DFT results

Within PBEsol, AlB2-type HfB2 (P6/mmm) (at 7.5 GPa) is found to have an electronic density of states near the Fermi level (within about 0.2 eV) of 0.096 states/eV per atom, a free-carrier plasma energy averaged over all directions of 4.803 eV, a Drude plasma frequency for light polarized in the basal plane of 4.895 eV, a Drude plasma energy ħω_p along the c axis of 4.614 eV, a direction-averaged ρλ of 21.37 10⁻¹⁶ Ω m² and a ρ$_{0λ}$ within the basal plane of 20.55 10⁻¹⁶ Ω m². Within r2SCAN, rock-salt lutetium monosulfide is found to have an electronic density of states near the Fermi level (within about 0.2 eV) of 0.404 states/eV per atom, an average v$_{F}$ of 9.638 10⁵ m/s, a free-carrier plasma energy averaged over all directions of 7.388 eV and a direction-averaged ρλ of 9.355 10⁻¹⁶ Ω m².